Calculated properties

NaW6CCl18 [P1] by r²SCAN+U+rVV10 => mean net atomic charge of Na from Bader analysis 0.89 e, mean net atomic charge of W from Bader analysis 1.80 e, mean net atomic charge of C from Bader analysis -1.59 e, mean net atomic charge of Cl from Bader analysis -0.56 e
HgCd₄Te₅ [R3m] by PET-MAD-S 1.6 (machine-learned potential) => volume 35.3 Å3/atom
Zr₄PN₂S [P-6m2] by r2SCAN meta-GGA => L* value 78, CIE a* 6, colour coordinate b* -3, chroma (C*_ab) 6
BiZn(OH)Te2·3H2O [Cm] by optB86b-vdW => net magnetic moment μ 0.00 μB per atom
Ag2Al [Cmcm] by r2SCAN meta-GGA => unit-cell parameter a 8.834 angstrom, unit cell dimension b 4.865 angstrom, cell length c 4.586 angstrom, crystal density 8.180 g/cm³, avg. NN distance r_NN 2.769 angstrom; vs experiment: Ag2Al (Mg type (hP2), P63/mmc): density 8.12 g/cm³
ZrMg₆Y₂ [P6/mmm] by r2SCAN meta-GGA => Zr-site V_zz -10.9 ×10²¹ V/m², asymmetry parameter η of the Zr EFG tensor 0.00, magnitude of e²qQ/h at the Zr site 46.5 MHz, frequency of the uppermost Zr NQR line 14.0 MHz
C₈H₆N₄ [P-1] by HSE06 hybrid DFT => calculated direct gap E_g^dir 4.27 eV, calculated electronic band gap E_g with SOC included 4.21 eV
Al₃Ag₂ [P-1] by r2SCAN meta-GGA => (ρλ)_max (worst transport axis) 10.7 ×10⁻¹⁶ Ω m²